tetragonal GaOCl in P4/nmm, no. 129 / r2SCAN+rVV10 / unit cell volume 111.0 Å³ / number of formula units Z 2 / volume per atom 18.50 Å³
CrB-type SrSi / PBE / conventional cell volume (8 atoms) 222.6 Å³
trigonal Ni2AuCuSn4 in P-3m1, no. 164 / MACE-MPA-0 (machine-learned potential) / volume of the unit cell (Z = 1) 154.9 Å³
AlB2-type TiB2 in P6/mmm, no. 191 / PBEsol / unit cell volume (3 atoms) 25.11 Å³
AgTaO3 in P4/mbm / HSE06 / conventional cell volume (10 atoms) 121.9 Å³
monoclinic LaAlGeO5 in C2/c, no. 15 / r2SCAN / conventional cell volume 383.4 Å³ / number of atoms in the cell 32 / volume per atom 11.98 Å³
ZnAl2GeN4 in Pm / optB86b-vdW / volume of the unit cell 89.31 Å³ / number of formula units Z 1
trigonal TiZr3SSe7 in P3m1, no. 156 / rVV10 / unit cell volume 297.4 Å³ / number of atoms in the cell 12 / volume per atom 24.79 Å³
orthorhombic MnCo2Sn3 in Cmmm, no. 65 / r2SCAN / conventional cell volume (12 atoms) 214.4 Å³
monoclinic KTa3Te3 in P21/m, no. 11 / r2SCAN+rVV10 / unit cell volume (Z = 2) 388.6 Å³ / volume per atom 27.76 Å³
wurtzite BeO / MACE-MPA-0 (machine-learned potential) / volume of the unit cell 28.28 Å³ / number of atoms in the cell 4
monoclinic Ru2NiCu5 in C2/m, no. 12 / r2SCAN / unit cell volume (Z = 2) 194.0 Å³